Computed values

formula & space group & method & result \\
\hline
RbK4CuAs2 & R-3m & r²SCAN & cell volume (hexagonal axes) 754.0 Å³; number of formula units Z 3; volume per atom 31.42 Å³ \\
Cu$_2$TaTi & P2/m & BLYP & cell volume (Z = 1) 62.18 Å³ \\
Mo & P63/mmc & MACE-MPA-0 (machine-learned potential) & cell volume (2 atoms) 32.40 Å³ \\
GaPdF$_7$ & C2 & r2SCAN+rVV10 & cell volume (Z = 16) 1663 Å³ \\
Ag$_3$TeS$_3$Cl & R3m & PBE & cell volume (hexagonal axes) 618.9 Å³; number of atoms in the cell 24 \\
PtSi$_2$P$_4$ & P2/m & r2SCAN+rVV10 & cell volume 1334 Å³; number of atoms in the cell 70 \\
V$_2$CuNaO$_6$ & R-3 & r²SCAN & cell volume (hexagonal axes, Z = 6) 633.0 Å³ \\
Mg$_2$Pb$_3$GeSn$_2$Se$_8$ & C2/m & r²SCAN & cell volume 832.1 Å³; number of formula units Z 2 \\